First-principles data

Within r2SCAN+rVV10 with HSE06 band edges, TiSi$_{2}$(010) (Fddd) on a rhombohedral Ba$_{3}$As$_{2}$O$_{8}$(0001) substrate (remark: this method failed a lab check: a barrier's change between two metals on one substrate) is found to have an electron barrier of 1.65 eV and a hole barrier of 4.62 eV.
Within r2SCAN with HSE06 band edges, the interface between CaSi and InAlAs$_{2}$(001) (remark: this method failed a lab check: a barrier's change between two contacts on one III–V crystal; this method failed a lab check: a barrier's change between two nitrides or other such compounds on Si or Ge) is found to have an electron barrier of 0.10 eV and a hole barrier of 1.26 eV.
C49-TiSi$_{2}$(010)/Si$_{0.5}$Ge$_{0.5}$(001) interface with Sb substituted for Ge or Si (1.62×10¹⁴ per cm²) was studied in DFT (r2SCAN) (remark: a lone dopant may differ; an idealized interface; this method failed its lab check), where its electron barrier equals 0.47 eV and its hole barrier equals 0.12 eV.